Calculated properties

crystal  symmetry  case  method  remark  result
ScZn₈  I4/mmm, no. 139  -  r²SCAN  -  mean Bader basin volume (Sc) 11.4 Å³; mean Bader basin volume (Zn) 15.5 Å³
C₁₃H₁₄O₆  P1̄, no. 2  -  r2SCAN+rVV10  -  mean electron effective mass 4.00 m_e
Ca₂CoZnO₂S₂  P3m1, no. 156  -  PBEsol  -  volume 16 Å³/atom
CdTe  -  pair made of sodium substituting for cadmium and phosphorus substituting for tellurium  HSE06  the host may rearrange around Na_Cd–P_Te(0); a lower state of Na_Cd–P_Te(0) may be missing  net spin moment (charge 0) 0 μB
Zr₂TiGe₂(101)  P4/mbm, no. 127  11.6 Å film  r²SCAN  -  density of states within about 0.2 eV of the Fermi level 0.907 states/eV per atom
FeBe5  F-43m  (100) surface, ending in Be over 2 Be  r²SCAN  -  work function 4.8 eV
Au₄BiSb  F4̄3m, no. 216  -  r²SCAN  -  permittivity at 633 nm (ε1) 6.2; permittivity at 633 nm (ε2) 21
LaVF₆  Fm3̄m, no. 225  -  r2SCAN+U  -  mean spins with what they induce (V) 2 μB
La2RuGe3  Fmmm  -  r²SCAN  -  interband ε2 (0.5 eV) 47; interband ε2 (0.75 eV) 34; interband ε2 (1 eV) 24; interband ε2 (1.25 eV) 19; interband ε2 (1.5 eV) 21; interband ε2 (2 eV) 16
Hf4MnCuP2  Pm  -  r²SCAN  -  states at the Fermi level 0.39 per eV per atom
ML ZrS₂ in contact with W(100)  -  -  r2SCAN+rVV10 with HSE06 band edges  the sheet didn't stay whole; this method failed a lab check: a barrier's change between two contacts, against spectra  electron barrier 0.563 eV; hole barrier 1.42 eV
ZrTi₃Sb₂P₂  P3m1, no. 156  -  r²SCAN  -  resistivity at 300 K (a) 36 μΩ cm; resistivity at 300 K (c) 40 μΩ cm
SrPt₃Al₂  P6/mmm, no. 191  -  PBEsol + SOC  -  phonon energy below which half of the resistivity at 77 K lies 8.7 meV
KZrTe₂  R3m, no. 160  -  r2SCAN+rVV10  -  elastic constant (C11) 57.4 GPa; elastic constant (C13) 26.9 GPa; elastic constant (C33) 72.1 GPa; elastic constant (C44) 25.5 GPa; elastic constant (C14) -4.5 GPa
RuB₂(110) on InGaP₂(112) [zincblende (110)]  -  -  r2SCAN+rVV10  this method failed a lab check: work of separation  work of separation 2.08 J/m²
cubic TaN(100) on NbP(001)  -  -  r2SCAN+rVV10  -  shortest distance across 2.15 Å
Bi₃B₅O₁₂  Pnma, no. 62  oxygen vacancy, site 4c at 0.34 0.25 0.15  HSE06  -  transition level above valence band (+2/0) 2.51 eV; transition level below conduction band (+2/0) 2.19 eV; transition level above valence band (0/-1) 3.90 eV; transition level below conduction band (0/-1) 0.79 eV; transition level above valence band (-1/-2) 3.92 eV; transition level below conduction band (-1/-2) 0.78 eV
ordered Hg₀.₂₅Cd₀.₇₅Se  P4̄3m, no. 215  conduction electrons  r2SCAN + SOC  The undoped crystal's own electrons and holes change the coefficient by 10 μV/K or more up to 10¹⁸ per cm³ at 900 K, and the second set's often at heavier doping and lower temperature too. Those values hang on the gap, and on giving electrons and holes the same relaxation time. r2SCAN usually makes a gap too narrow. HSE06 gives these bands a gap of 0.94 eV  Seebeck coefficient at 900 K (doping 1e+18 per cm³) -241 μV/K; Seebeck coefficient at 900 K (doping 1e+19 per cm³) -142 μV/K
Cs₄Te₃SeS₂(101)  P1, no. 1  -  r2SCAN+rVV10  -  surface energy 0.2 J/m2
ZnGa3As4  I-42m  -  r²SCAN  -  nearest neighbours (Zn–As) 2.44 Å; nearest neighbours (Ga–As) 2.45 Å
Al₂SiSe  I4̄2d, no. 122  -  r²SCAN  -  rms displacement along one axis at 0 K (Al) 0.056 Å; rms displacement along one axis at 0 K (Si) 0.053 Å; rms displacement along one axis at 0 K (Se) 0.042 Å
amorphous Si67Al33 oxide  -  -  r2SCAN+rVV10  a learned potential made the glass  density 2.305 g/cm³; Young's modulus 81.234 GPa; mean coordination of the cations 4.042; mean bond length 1.667 Å; formation energy -2.998 eV/atom
chalcopyrite-type ZnSnP₂  -  nickel substituting for tin, 1 in 10  PBEsol+DMFT  -  largest lasting moment of a d shell in the paramagnet 0.173 μB; largest instantaneous moment of a d shell 0.941 μB
P-62m Yb3Si5(10-10) on P63/mmc RhTe(10-11)  -  -  r2SCAN+rVV10  -  work of separation 2.35 J/m²; shortest distance across 2.28 Å; contact potential -1.27 eV